When tantalum diselenide(01-111) in R-3m (Se termination above Se, Ta and Se) is calculated with r2SCAN+rVV10, the direction-averaged surface stress (tensile positive) is 0.3 N/m.
We ran r²SCAN on YPt<sub>2</sub>Ge<sub>2</sub>(112) in P4/nmm (PtGe termination above Y<sub>2</sub>Pt<sub>2</sub>Ge<sub>2</sub>) and found that its direction-averaged surface stress (tensile positive) is 1.8 N/m.
We ran r²SCAN on SrAl<sub>2</sub>H<sub>2</sub>(01-11) in P-3m1 (H termination above Al) and found that its direction-averaged surface stress (tensile positive) is 0.4 N/m.
When Sc<sub>2</sub>Rh<sub>2</sub>Ga<sub>3</sub>(010) in C2/m (Sc<sub>2</sub>Rh<sub>2</sub>Ga<sub>3</sub> termination above Sc<sub>2</sub>Rh<sub>2</sub>Ga<sub>3</sub>) is calculated with r²SCAN, the direction-averaged surface stress (tensile positive) is 2.2 N/m.
When the (103) surface of ErIrGe2 in Immm (ending in ErGe2 over 2 Ge) is calculated with r²SCAN, the direction-averaged surface stress (tensile positive) is 1.9 N/m.
We ran r²SCAN on FeB-type NdPt(001) (NdPt termination above NdPt) and found that its direction-averaged surface stress (tensile positive) is 1.4 N/m.
When Zr<sub>2</sub>ZnN(021) in Cmcm (ZrZn termination above N) is calculated with r²SCAN, the direction-averaged surface stress (tensile positive) is 2.3 N/m.
We ran r²SCAN on Sr<sub>2</sub>BiIrO<sub>6</sub>(111) in P2<sub>1</sub>/c (O termination above O) and found that its direction-averaged surface stress (tensile positive) is 0.6 N/m.
When ZrW<sub>2</sub>(111) in Fd-3m (half a layer of W termination above Zr) is calculated with r²SCAN, the direction-averaged surface stress (tensile positive) is 2.0 N/m.
When Sr<sub>2</sub>ZnBiP(100) in P2<sub>1</sub>/m (P termination above Sr) is calculated with r2SCAN+rVV10, the direction-averaged surface stress (tensile positive) is 0.7 N/m.
When the (10-1) surface of Ag2Cr2O7 in P-1 (ending in O (out of CrO) over O, O, Cr (out of CrO) and CrO) is calculated with r²SCAN, the direction-averaged surface stress (tensile positive) is 0.7 N/m.
When the (001) surface of Sr3Si4P6 in P21/m (ending in 2 P over Sr) is calculated with r²SCAN, the direction-averaged surface stress (tensile positive) is 1.0 N/m.
We ran r²SCAN on NaCl-type tin monosulfide(100) (SnS termination above SnS) and found that its direction-averaged surface stress (tensile positive) is 0.4 N/m.
We ran r²SCAN on PX-phase lead titanate(100) (Pb (out of PbO) termination above O, O, O (out of PbO) and PbTi) and found that its direction-averaged surface stress (tensile positive) is 0.5 N/m.
We ran r²SCAN on 1T-lithium vanadium disulfide(10-11) (half a layer of Li termination above S) and found that its direction-averaged surface stress (tensile positive) is 0.7 N/m.
We ran r²SCAN on EuSn(001) in Cmcm (half a layer of EuSn termination above EuSn) and found that its direction-averaged surface stress (tensile positive) is 0.7 N/m.
When Cs<sub>2</sub>PtH<sub>6</sub>(111) in Fm-3m (Cs termination above 3 H) is calculated with r²SCAN, the direction-averaged surface stress (tensile positive) is 0.3 N/m.
We ran r²SCAN on Pt<sub>8</sub>Al<sub>21</sub>(100) in I4<sub>1</sub>/a (half a layer of Al termination above Al and Al) and found that its direction-averaged surface stress (tensile positive) is 2.0 N/m.
We ran r2SCAN+rVV10 on NiAs-type scandium monotelluride(10-11) (half a layer of Sc termination above Te) and found that its direction-averaged surface stress (tensile positive) is 0.2 N/m.
When Sr<sub>4</sub>In<sub>2</sub>N(001) in I4<sub>1</sub>/amd (In termination above Sr) is calculated with r²SCAN, the direction-averaged surface stress (tensile positive) is 0.1 N/m.
We ran r²SCAN on MnIr<sub>5</sub>Al<sub>4</sub>(110) in P4/mmm (MnIr<sub>5</sub>Al<sub>4</sub> termination above MnIr<sub>5</sub>Al<sub>4</sub>) and found that its direction-averaged surface stress (tensile positive) is 4.2 N/m.
When the (001) surface of PrAuSb2 in P4/nmm (ending in half a plane of Sb over Pr) is calculated with r2SCAN+rVV10, the direction-averaged surface stress (tensile positive) is -0.3 N/m.
We ran r²SCAN on MnCo<sub>6</sub>Al<sub>5</sub>(001) in Cmmm (half a layer of Al termination above 3 Co) and found that its direction-averaged surface stress (tensile positive) is 3.1 N/m.
We ran r²SCAN on Nb<sub>2</sub>CS MAX phase(0001) (half a layer of S termination above Nb) and found that its direction-averaged surface stress (tensile positive) is 2.7 N/m.